Simulation summary

In0.4375Al0.5625As0.4375P0.5625/In0.3125Ga0.6875As on GaAs(001)
functional: HSE06+SOC
hole barrier from In<sub>0.4375</sub>Al<sub>0.5625</sub>As<sub>0.4375</sub>P<sub>0.5625</sub> into In<sub>0.3125</sub>Ga<sub>0.6875</sub>As: -0.629 eV
calculated bandgap of In<sub>0.4375</sub>Al<sub>0.5625</sub>As<sub>0.4375</sub>P<sub>0.5625</sub>: 2.004 eV
calculated bandgap of In<sub>0.3125</sub>Ga<sub>0.6875</sub>As: 0.878 eV

K<sub>6</sub>ZnS<sub>4</sub> (P6<sub>3</sub>mc, no. 186)
functional: r2SCAN+SOC
E<sub>g</sub> (r2SCAN+SOC): 2.41 eV